Simulation summary

When P4/nmm SrHCl(001) with a P6_3/mmc Zr3Al3C5(0001) overlayer, coincidence cell 2 is calculated with r2SCAN+rVV10, the shortest nearest-neighbor distance across the interface is 2.47 Å and the interface dipole is 0.438 eV.